First-principles data

Crystal & Space group & Theory & Remark & Result \\
\hline
AuCu$_2$In$_2$ & P3m1 & PET-OMAD-S (machine-learned potential) & - & unit cell volume (5 atoms) 87.58 Å³ \\
RuTa$_3$ & P4/mmm & LAK & - & volume of the conventional unit cell 70.21 Å³; number of atoms in the cell 4 \\
Fe$_2$SnV & Fm$\bar{3}$m & SevenNet-0 (machine-learned potential) & not the ground state & unit cell volume (16 atoms) 213.8 Å³ \\
Cu$_2$Pd$_3$Zn$_4$ & C2/m & DFT-r2SCAN & - & cell volume V (Z = 2) 243.4 Å³; volume per atom 13.52 Å³ \\
C40 TaSi2 & P6422 & PET-MAD (a learned potential that was trained on r2SCAN), at its own relaxed structure and not DFT's & - & unit cell volume (9 atoms) 128.1 Å³ \\
ordered InP$_{0.5}$As$_{0.5}$ & P3m1 & DFT-r2SCAN & - & conventional cell volume 108.4 Å³; number of atoms in the cell 4; volume per atom 27.09 Å³ \\
LaC2 & Pa-3 & DFT-r2SCAN & - & cell volume V (12 atoms) 214.6 Å³ \\
Al$_3$Ir & P6$_3$/mmc & DFT-PBE & - & unit cell volume (Z = 2) 124.7 Å³ \\
BaSe$_6$Sn$_2$Sr & Imm2 & MACE-MPA-0 (machine-learned potential) & - & conventional cell volume 594.8 Å³; number of formula units Z 2; volume per atom 29.74 Å³ \\
Br$_3$CuPRb$_4$ & P$\bar{6}$m2 & RPBE & - & conventional cell volume (Z = 1) 401.6 Å³; volume per atom 44.63 Å³ \\
AlZn & Pm$\bar{3}$m & PET-OMat-S (machine-learned potential) & - & unit-cell volume 32.45 Å³; number of formula units Z 1; volume per atom 16.22 Å³ \\
cobalt(II) metasilicate & Pmma & r2SCAN+rVV10 & - & unit-cell volume 109.6 Å³; number of atoms in the cell 10; volume per atom 10.96 Å³ \\
As$_2$Ga$_3$In$_2$P$_3$ & R3m & rev-vdW-DF2 & - & cell volume (hexagonal axes) 728.1 Å³; number of formula units Z 3; volume per atom 24.27 Å³ \\
GeMgSe$_4$Zn & I$\bar{4}$ & SevenNet-l3i5 (machine-learned potential) & - & volume of the unit cell (14 atoms) 364.0 Å³ \\
PrCOB & Cm & r2SCAN+D4 & - & unit cell volume (Z = 2) 458.3 Å³; volume per atom 12.73 Å³ \\
Li2Cr2O7·2H2O & Cc & DFT-r2SCAN & - & unit cell volume (Z = 4) 818.0 Å³; volume per atom 12.03 Å³ \\